Compound & Symmetry & Case & Functional & Remark & Result & measured \\
\hline
Ag$_2$O$_4$RbV & #121 & - & r2SCAN & - & cell volume per atom 15.8 Å³ per atom & - \\
GeO$_4$Ti & #65 & H at an interstitial site & r²SCAN with HSE06 band edges & further charges may be stable & number of unpaired electrons (q = +1) 0.00; number of unpaired electrons (q = 0) 1 & - \\
neodymium gallium borate & #155 & - & r2SCAN & - & mean atoms-in-molecules (AIM) basin volume for Nd 16.0 Å³; mean atoms-in-molecules (AIM) basin volume for Ga 6.9 Å³; mean atoms-in-molecules (AIM) basin volume for B 1.4 Å³; mean atoms-in-molecules (AIM) basin volume for O 12.8 Å³ & - \\
FeLa$_5$O$_{16}$Re$_3$ & #2 & - & r²SCAN+U & - & energy above the convex hull 16 meV atom⁻¹; density 7.99 g/cm3; formation energy per atom including spin-orbit coupling -2.885 eV atom⁻¹ & - \\
olivine lithium nickel phosphate(120) surface & - & - & r²SCAN+U & - & γ$_{surf}$ 1.02 J/m^2 & - \\
K2RuClBr5 & I4mm & - & r2SCAN & doubtful: it relaxed to a cell whose proportions differ from the given one's by over 8% & total magnetic moment per atom 0.22 μB per atom & - \\
Ba$_3$Cu$_2$Mg$_2$Sb$_4$ & #164 & T/K = 300 & r²SCAN+rVV10 & - & size of cubic forces relative to harmonic forces in per cent for classical thermal motion 21; percentage share of four-phonon interactions in the scattering of heat-conducting phonons 8; percentage contribution of tunneling to thermal conductivity 4 & - \\
Fe$_2$NiO$_6$Si & #13 & - & r²SCAN+U & - & largest local moment 3.95 Bohr magnetons; magnetic polarization J 0.22 T; energy of the lowest non-ferromagnetic order relative to the ferromagnetic state -149 meV per magnetic atom & - \\
AuCa$_6$Pt$_5$ & #71 & - & r2SCAN & - & nearest-neighbour bond length d(Ca–Pt) 2.99 Å; nearest-neighbour bond length d(Ca–Au) 3.05 Å & - \\
S$_{32}$Zr$_{23}$(001) surface & #1 & Zr$_3$S$_4$ termination above 3 Zr & r2SCAN & - & E$_{vac}$ − E$_F$ 3.79 eV & - \\
Pd3Pt2Au3 & Immm & - & r2SCAN & - & DOS at E$_F$ with SOC 0.86 per eV per atom & - \\
GeSi$_3$ & #51 & -1% [100] uniaxial strain & CAM-B3LYP & - & calculated band gap E$_g$ 3.81 eV & - \\
GeHfPt & #189 & - & PBEsol & without LO-TO splitting & top zone-centre optical mode 252 cm-1 & - \\
Immm LiC(011) on R-3c Ga2O3(01-12) & - & - & r²SCAN+rVV10 & - & work of separation W$_{sep}$ 1.69 J/m^2; shortest distance across the interface 1.83 Å; dipole potential step across the interface -1.71 eV & - \\
BaCa2Br6 & P-31m & (11-20) surface, 14.7 Å film & vdW-DF2 & doubtful: it includes the strain energy of another functional's geometry & γ$_{surf}$ 0.32 J/m^2 & - \\
AlTiO3 & P1 & - & r²SCAN+U and HSE06 & - & longitudinal e$_{max}$ 0.82 C/m2; maximum longitudinal piezoelectric strain coefficient 2.6 pC/N; maximum piezoelectric strain constant in shear 4.9 pC/N; magnitude of the piezoelectric charge constant under hydrostatic pressure 1.5 pC/N; largest longitudinal piezoelectric voltage constant 19.4 mV m/N; highest electromechanical coupling constant K² (thickness mode) 1.3 % & - \\
Sr5Si2P & I4/mcm & - & r2SCAN & - & shear modulus 25.7 GPa; modulus of elasticity 62.5 GPa; negative ratio of transverse to axial strain 0.22; density 3.53 g/cm3; bulk modulus 36.2 GPa; Ranganathan–Ostoja-Starzewski anisotropy index 0.26 & - \\
CMnY$_2$Zn(001) surface & #123 & MnZn termination above Y$_2$C & r2SCAN & - & E$_{vac}$ − E$_F$ 3.91 eV & - \\
Zr2Pd9In & P4/mmm & - & r2SCAN & - & absorption cross section per unit volume of a small sphere in water from 400 to 700 nm 9.5 μm²/μm³; absorption cross section per unit volume of a small sphere in water from 700 to 1350 nm 2.3 μm²/μm³ & - \\
BH$_5$P$_2$ & #1 & - & r²SCAN+rVV10 shifted to the HSE06 gap & - & static index of refraction (electronic only) 1.99; electronic contribution to the dielectric constant 3.94; refractive index at 589 nm 2.05; birefringence Δn at long wavelengths 0.210; birefringence at 589 nm 0.248; Abbe number V$_d$ 23 & - \\
MoTa$_2$W & #123 & - & r2SCAN & - & Ta 5d PDOS at E$_F$ (states/eV/Ta atom) 0.45; W 5d PDOS at E$_F$ (states/eV/W atom) 0.70; Mo 4d PDOS at E$_F$ (states/eV/Mo atom) 0.71 & - \\
GePtTa & #62 & - & r2SCAN & - & Ta 5d PDOS at E$_F$ (states/eV/Ta atom) 0.80; Pt 5d PDOS at E$_F$ (states/eV/Pt atom) 0.33; Ge 4s PDOS at E$_F$ (states/eV/Ge atom) 0.010; Ge 4p PDOS at E$_F$ (states/eV/Ge atom) 0.16 & - \\
HgTe$_2$Zn & #122 & - & r²SCAN and r²SCAN+rVV10 & - & wavenumber of the highest-lying longitudinal polar phonon 196 cm-1 & - \\
rock salt calcium sulfide & #225 & - & r2SCAN & - & bulk modulus B 62 GPa & bulk modulus 64 GPa \\